Values from experiment

Al2O3 (isothermal, 1300 K) by measurement -> bulk modulus 221 GPa
B13N2 (R-3m, rhombohedral, pressure derivative fixed at 4, 300 K) by measurement -> bulk modulus 200 GPa
IBi2Sr2CaCu2O8 (iodine-intercalated Bi2212) by measurement -> bulk modulus 41 GPa